r2SCAN run on BiInTe₂ (R-3m), temperature: 300 finished: four-phonon contribution to the total scattering rate of heat-carrying phonons at 300 K (BTE, r2SCAN) = 18.7 %, phonon mean free path at 50% cumulative lattice thermal conductivity at 300 K (BTE, r2SCAN) = 5.8 nm
r²SCAN+rVV10 run on K2MnV2O7 (P-421m), temperature: 300 finished: four-phonon contribution to the total scattering rate of heat-carrying phonons at 300 K (BTE, r2SCAN) = 29.1 %, phonon mean free path at 50% cumulative lattice thermal conductivity at 300 K (BTE, r2SCAN) = 5.1 nm
r²SCAN+D4 run on 2H-VTe₂ (P6₃/mmc), temperature: 300 finished: four-phonon contribution to the total scattering rate of heat-carrying phonons at 300 K (BTE, r2SCAN) = 7.0 %, phonon mean free path at 50% cumulative lattice thermal conductivity at 300 K (BTE, r2SCAN) = 60.8 nm